Simulation summary

triclinic niobium trisulfide by r2SCAN+D4 → unit cell volume (16 atoms) 309.9 Å³
tetragonal ordered Na₀.₅Li₀.₅AcOTe (space group No. 129) by r2SCAN+rVV10 → unit cell volume (16 atoms) 385.1 Å³
LaLu5ScAlO12 (space group Cm) by DFT-PBE → unit cell volume (40 atoms) 542.8 Å³
monoclinic Ag₃Au₄Al₂ (space group No. 12) by DFT-r2SCAN → unit cell volume (18 atoms) 304.7 Å³